Computed values

FeLaBaO4 (I4mm)
functional: PBEsol
remark: doubtful; without LO-TO splitting
highest phonon wavenumber at q = 0 (without LO–TO splitting): 613 cm^-1

Sn3Ca4GeN8 (R-3m)
functional: r2SCAN
remark: without LO-TO splitting
highest phonon wavenumber at q = 0 (without LO–TO splitting): 605 cm^-1

K5H4F (C2/m)
functional: PBEsol
remark: without LO-TO splitting
highest phonon wavenumber at q = 0 (without LO–TO splitting): 744 cm^-1

Zr3N2 (R-3m), +1.2% uniaxial strain parallel to [1-100]
functional: PBEsol
remark: without LO-TO splitting
highest phonon wavenumber at q = 0 (without LO–TO splitting): 488 cm^-1

Au4Pd6LaCa (Immm)
functional: MACE-MPA-0 (machine-learned potential)
remark: without LO-TO splitting
highest phonon wavenumber at q = 0 (without LO–TO splitting): 216 cm^-1

Hg2Zn2Se3Te (P3m1), fixed Cd2Hg2Se3Te cell
functional: PBEsol
remark: without LO-TO splitting
highest phonon wavenumber at q = 0 (without LO–TO splitting): 189 cm^-1

Cs2MnO4 (cesium manganate) (Pnma)
functional: r2SCAN+U
remark: without LO-TO splitting
highest phonon wavenumber at q = 0 (without LO–TO splitting): 930 cm^-1

ordered Sn0.6Si0.3Ge0.1 (R3m), under 3 GPa
functional: PBEsol
remark: without LO-TO splitting
highest phonon wavenumber at q = 0 (without LO–TO splitting): 376 cm^-1

Sr2CuS3 (Immm), on the lattice of Ba2CuS3
functional: r2SCAN
remark: without LO-TO splitting
highest phonon wavenumber at q = 0 (without LO–TO splitting): 261 cm^-1

HfZrS2Te2 (Cm), +2% biaxial strain in the (100) plane
functional: rVV10
remark: without LO-TO splitting
highest phonon wavenumber at q = 0 (without LO–TO splitting): 285 cm^-1

alpha-PdTi, under +3.38% shear between [001] and [100]
functional: HSE06
remark: without LO-TO splitting
highest phonon wavenumber at q = 0 (without LO–TO splitting): 250 cm^-1

Au2K2Se3S (Amm2)
functional: r2SCAN
remark: without LO-TO splitting
highest phonon wavenumber at q = 0 (without LO–TO splitting): 310 cm^-1